First-principles data

DFT (r2SCAN) gives Li2Ca2MgSiN4 [P21/m] a unit-cell volume (20 atoms) of 229.0 Å³.
DFT-PBEsol gives Ba2SrS3 [Immm] a unit cell volume of 361.8 Å³, a number of formula units Z of 2 and a volume per atom of 30.15 Å³.
DFT (r2SCAN) predicts that InNbO4 (indium niobate) [C2/c] has a conventional cell volume (Z = 4) of 279.0 Å³.
PET-MAD-S 1.6 (machine-learned potential) predicts that Mg8SeSTe6 [Pm] has a volume of the conventional unit cell (16 atoms) of 498.7 Å³.